Simulation summary

Compound & Symmetry & Functional & Remark & Result \\
\hline
cobalt(III) phosphate & C2/m & vdW-DF3-opt1 & - & cell volume V 114.1 Å³; number of formula units Z 2 \\
magnesium platinum iridium oxide (MgPtIrO$_{6}$) & P$\bar{3}$1c & r2SCAN & - & cell volume V 200.0 Å³; number of formula units Z 2; volume per atom 11.11 Å³ \\
nickel telluride (Ni$_{2}$Te$_{3}$) & R$\bar{3}$ & r2SCAN+rVV10 & - & cell volume V (hexagonal axes) 627.4 Å³; number of atoms in the cell 30 \\
Al$_{2}$PN & P$\bar{3}$m1 & r2SCAN & - & cell volume V (Z = 2) 126.0 Å³ \\
Ca-Mg-Ir-Ga compound Ca$_{2}$MgIr$_{4}$Ga$_{3}$ & P$\bar{4}$m2 & r2SCAN & - & cell volume V 183.6 Å³; number of formula units Z 1 \\
Ba-Au-Ag compound Ba$_{5}$AuAg$_{4}$ & P4/mmm & r2SCAN & - & cell volume V (Z = 1) 335.5 Å³ \\
Pt3Cd2 & C2/m & optB88-vdW & - & cell volume V 172.2 Å³; number of formula units Z 2 \\
SrIn4AgPd2 & Immm & HISS & - & cell volume V (16 atoms) 357.6 Å³ \\
LuCuSSe & I4$_{1}$md & PBE & - & cell volume V 332.5 Å³; number of formula units Z 4 \\
strontium perrhenate & P4/nnc & r2SCAN & - & cell volume V (Z = 2) 440.7 Å³; volume per atom 20.03 Å³ \\
CoNi4 & I4/m & HSE06 & - & cell volume V 112.1 Å³; number of formula units Z 2 \\
C16H28AgN2O2 & C2/c & r2SCAN+D3(BJ) & - & cell volume V 1700 Å³; number of formula units Z 4 \\
Ra-Sr-Sn compound RaSrSn & Pnma & r2SCAN & - & cell volume V 522.1 Å³; number of formula units Z 4 \\
LaBS$_{3}$ & Pna2$_{1}$ & r2SCAN & - & cell volume V (20 atoms) 425.8 Å³ \\
Gd2Co15Ni2 & R-3m & PBE+U & - & cell volume V (hexagonal axes, 57 atoms) 727.3 Å³ \\
Fe3NiB4 & Imm2 & r2SCAN & doubtful & cell volume V (16 atoms) 127.5 Å³ \\
cobalt tin arsenide (Co$_{2}$SnAs) & P2$_{1}$/c & r2SCAN+rVV10 & - & cell volume V 230.2 Å³; number of formula units Z 4 \\
Co-Ir-Ni compound Co$_{6}$IrNi & P$\bar{6}$m2 & PBEsol & - & cell volume V 87.19 Å³; number of formula units Z 1 \\
trigonal LaSnSbO₆ & P312, no. 149 & TM & - & cell volume V 129.1 Å³; number of formula units Z 1 \\
scandium aluminum nitride (Sc$_{3}$AlN$_{4}$) & C2/m & SevenNet-0 (machine-learned potential) & - & cell volume V 171.9 Å³; number of formula units Z 2 \\
magnesium chloride & Fm$\bar{3}$m & HSE06 & - & cell volume V 251.9 Å³; number of atoms in the cell 12 \\
Hf3NbRu4 & Pmmm & r2SCAN & - & cell volume V 132.5 Å³; number of formula units Z 1 \\
ScAuSb & P63/mmc & r2SCAN & - & cell volume V (12 atoms) 270.1 Å³ \\
Sr-Au-Zn-Al compound SrAu$_{2}$ZnAl & F222 & r2SCAN & - & cell volume V 429.3 Å³; number of formula units Z 4 \\